WOTeCl6 (space group C2); r²SCAN+rVV10; cell volume (18 atoms): 465.8 Å³
BaSrSc2F10 (space group C2); PET-MAD-S 1.6 (machine-learned potential); cell volume: 503.7 Å³; number of atoms in the cell: 28
ordered Ba0.5Sr0.5ZrO3 (space group Imm2); PET-OMat-S (machine-learned potential); cell volume: 294.0 Å³; number of atoms in the cell: 20
TiReRuGa (space group F-43m); DFT-r2SCAN; cell volume (Z = 4): 228.8 Å³